| Compound | Symmetry | Method | ρ [g cm⁻³] | Energy relative to competing phases [meV/atom] | Crystal binding energy relative to isolated atoms [eV atom⁻¹] | measured |
|---|---|---|---|---|---|---|
| O2Tc | Pbcn | r²SCAN | 7.00 | -235 | 5.65 | O2Tc (P21/c): density 6.9 g/cm³ |
| AuGaTi | F-43m | r²SCAN | 9.44 | 12 | 4.10 | - |